{"compound": "BiPaS4", "space_group": "Pmc2_1", "method": "r²SCAN+rVV10", "crystal density [g/cm^3]": 7.23, "E_hull (compound itself excluded from the hull) [meV atom⁻¹]": 27, "atomization energy per atom [eV/atom]": 4.78}